| Compound | Symmetry | Functional | Result |
|---|---|---|---|
| La$_3$Pd$_4$Ag$_4$ | Immm, No. 71 | OFR2 | volume of the unit cell 470.2 Å³; number of atoms in the cell 22 |
| GeSi5 | Amm2 | DFT-r2SCAN | volume of the unit cell 492.9 Å³; number of atoms in the cell 24 |
| TaNb$_2$N$_3$ | R32, No. 155 | DFT-PBE | volume of the unit cell (hexagonal axes, 18 atoms) 196.9 Å³; volume per atom 10.94 Å³ |
| Ga4As3P | P-43m | r²SCAN+rVV10 | volume of the unit cell (8 atoms) 175.0 Å³ |
| MgRuSn | Pmmm, No. 47 | DFT (LDA) | volume of the unit cell 58.63 Å³; number of formula units Z 1; volume per atom 19.54 Å³ |
| Ag$_5$CdSn$_2$ | Pmm2, No. 25 | vdW-DF-cx | volume of the unit cell (8 atoms) 151.8 Å³ |
| rock-salt CaS | Fm-3m | vdW-DF2 | volume of the unit cell 192.7 Å³; number of formula units Z 4 |
| Cd$_2$ZnTe$_3$ | Imm2, No. 44 | bond-order (force field) | volume of the unit cell (12 atoms) 380.0 Å³ |
| SrZn$_3$Al$_2$ | Cmmm, No. 65 | DFT (LDA) | volume of the unit cell (12 atoms) 215.0 Å³ |
| beta-Cu$_2$HgI$_4$ | - | DFT-PBE | volume of the unit cell (14 atoms) 489.3 Å³; volume per atom 34.95 Å³ |
| Na2Au | Cmcm | DFT-r2SCAN | volume of the unit cell 347.8 Å³; number of formula units Z 4 |
| In | P63/mmc | DFT-r2SCAN | volume of the unit cell 104.1 Å³; number of atoms in the cell 4 |